DFT results

compound & space group & functional & result \\
\hline
Pb3O2(OH)2 & I-4 & vdW-DF-cx & conventional cell volume 728.3 Å³; number of atoms in the cell 36; volume per atom 20.23 Å³ \\
Al$_4$GaIn$_2$Sb$_7$ & Imm2, no. 44 & PET-OMAD-S (machine-learned potential) & unit cell volume 853.1 Å³; number of formula units Z 2; volume per atom 30.47 Å³ \\
pyrochlore Lu2V2O7 & Fd-3m & r2SCAN+U & cell volume 971.5 Å³; number of atoms in the cell 88; volume per atom 11.04 Å³ \\
InMnAgTe$_3$ & P1, no. 1 & PET-OMat-S (machine-learned potential) & volume of the conventional unit cell 202.7 Å³; number of formula units Z 1 \\
Li2AgO2 & Immm & DFT-r2SCAN & cell volume 110.6 Å³; number of formula units Z 2 \\
GeSbSe3 & R-3 & rev-vdW-DF2 & cell volume V (hexagonal axes, Z = 6) 805.2 Å³ \\
HfZnO$_3$ & R-3, no. 148 & MACE-MPA-0 (machine-learned potential) & cell volume (hexagonal axes) 356.6 Å³; number of atoms in the cell 30 \\
B$_7$N$_4$P$_3$ & I-4m2, no. 119 & DFT-r2SCAN & unit-cell volume 228.0 Å³; number of formula units Z 2; volume per atom 8.144 Å³ \\